Within r2SCAN, Fe₅Rh₄Ge (space group #12) is found to have a ρ of 9.65 g cm⁻³, a formation energy ΔE_cp relative to the most competing phases of 25 meV per atom, an E_coh per atom of 5.15 eV per atom and an electronic DOS g(E_F) of 0.71 per eV per atom.

a-Ta₂₆.₃Sc₃.₂O₇₀.₅ was studied in r2SCAN+rVV10 (remark: a learned potential made the glass), where its mass density equals 7.29 g cm⁻³.